{"compound": "TlBr (100) on top of CaCd2Sb2 (0001)", "method": "r2SCAN+rVV10 with HSE06 band edges", "valence band discontinuity ΔE_v (positive if higher in the film) [eV]": -1.64, "conduction band discontinuity ΔE_c (positive if higher in the film) [eV]": -0.368}
{"compound": "Aea2 Si2CN4(100) on I-42d AgInSe2(110)", "method": "r2SCAN+rVV10 with HSE06 band edges", "valence band discontinuity ΔE_v (positive if higher in the film) [eV]": -1.11, "conduction band discontinuity ΔE_c (positive if higher in the film) [eV]": 3.77}
{"compound": "BaMoO4 (001) on top of t-HfO2 (001)", "method": "r2SCAN+rVV10 with HSE06 band edges", "valence band discontinuity ΔE_v (positive if higher in the film) [eV]": -0.359, "conduction band discontinuity ΔE_c (positive if higher in the film) [eV]": -1.14}
{"compound": "Ba4Ta2O9 (0001) on top of CuInS2 (101)", "method": "r2SCAN+rVV10 with HSE06 band edges", "valence band discontinuity ΔE_v (positive if higher in the film) [eV]": -0.989, "conduction band discontinuity ΔE_c (positive if higher in the film) [eV]": 3.42}
{"compound": "ZnGa2O4 (100) on top of PbSe (100)", "method": "r2SCAN+rVV10 with HSE06 band edges", "valence band discontinuity ΔE_v (positive if higher in the film) [eV]": -3.36}
{"compound": "ZnSiAs2 (101) on top of AgGaS2 (101)", "method": "HSE", "remark": "this method missed its lab check", "valence band discontinuity ΔE_v (positive if higher in the film) [eV]": 0.67}
{"compound": "AlP (100) on top of MoSe2 (0001), lattice match 2", "method": "r2SCAN+rVV10 with HSE06 band edges", "valence band discontinuity ΔE_v (positive if higher in the film) [eV]": -0.384, "conduction band discontinuity ΔE_c (positive if higher in the film) [eV]": 0.480}
{"compound": "R-3m CdCN2(01-12) on Pc Ag2ZnSiO4(010)", "method": "r2SCAN+rVV10 with HSE06 band edges", "valence band discontinuity ΔE_v (positive if higher in the film) [eV]": 0.66, "conduction band discontinuity ΔE_c (positive if higher in the film) [eV]": 2.08}
{"compound": "SnO2 (100) on top of RuSi (100), lattice match 2", "method": "r2SCAN+rVV10 with HSE06 band edges", "valence band discontinuity ΔE_v (positive if higher in the film) [eV]": -3.18, "conduction band discontinuity ΔE_c (positive if higher in the film) [eV]": -1.02}
{"compound": "SrO (100) on top of Si3Ge (110) [diamond structure (100)]", "method": "r2SCAN+rVV10 with HSE06 band edges", "valence band discontinuity ΔE_v (positive if higher in the film) [eV]": -2.65, "conduction band discontinuity ΔE_c (positive if higher in the film) [eV]": 1.30}
{"compound": "NiF2 (101) on top of hexagonal MoS2 (0001)", "method": "r2SCAN+rVV10 with HSE06 band edges", "valence band discontinuity ΔE_v (positive if higher in the film) [eV]": -2.56, "conduction band discontinuity ΔE_c (positive if higher in the film) [eV]": 1.99}
{"compound": "Ba4As2O (001) on top of monoclinic BiVO4 (010)", "method": "r2SCAN+rVV10 with HSE06 band edges", "valence band discontinuity ΔE_v (positive if higher in the film) [eV]": 2.55}